First-principles data

Q: What does r2SCAN+rVV10 give for amorphous Nb68La32 oxide (remark: a learned potential made the glass)?
A: The vibrational entropy at 300 K is 2.57 k_B per atom and the ZPE is 66.8 meV atom⁻¹.

Q: What does PBEsol+DMFT give for BiNiHf (Pmma, no. 51)?
A: The γel is 4.446 mJ/(mol K²).

Task: estimate the PBEsol+DMFT result for CdPd3 (Pmm2, no. 25).
Answer: γel 5.828 mJ/(mol K²)

Task: estimate the DFT-r2SCAN result for AgPb2IrO6 (R3).
Answer: energy above the hull (EAH) 67 meV atom⁻¹, crystal binding energy relative to isolated atoms 4.13 eV/atom, density of states at the Fermi level 0.22 per eV per atom, bare Sommerfeld coefficient 5.1 mJ/(mol K²), volumetric mass density 9.51 g/cm^3 and spin-orbit-corrected formation energy per atom -0.812 eV/atom